Simulation summary

MoSe4At (P-1) by r2SCAN+rVV10 → volume of the unit cell (12 atoms) 337.9 Å³, volume per atom 28.16 Å³
SnVO4 (Cmmm) by r2SCAN+U → unit-cell volume (12 atoms) 131.3 Å³
Nb₃Hf₃GeSi₂ (P-62m) by GAM → unit cell volume 156.1 Å³, number of atoms in the cell 9, volume per atom 17.34 Å³
intermetallic ZrRu₂Zn (P4/mmm) by BEEF-vdW → unit cell volume 62.86 Å³, number of atoms in the cell 4, volume per atom 15.72 Å³
tungsten molybdenum telluride WMoTe₄ (P-3m1) by rev-vdW-DF2 → unit cell volume 304.9 Å³, number of atoms in the cell 12, volume per atom 25.41 Å³
intermetallic Hf₃Zn (P4/mmm) by LAK → unit cell volume 84.26 Å³, number of formula units Z 1
intermetallic TaVNi₁₄ (P4/mmm) by r²SCAN → volume of the unit cell (Z = 1) 176.2 Å³, volume per atom 11.01 Å³
NaHSe (Cc) by GGA-PBEsol → volume of the unit cell 292.0 Å³, number of atoms in the cell 12, volume per atom 24.33 Å³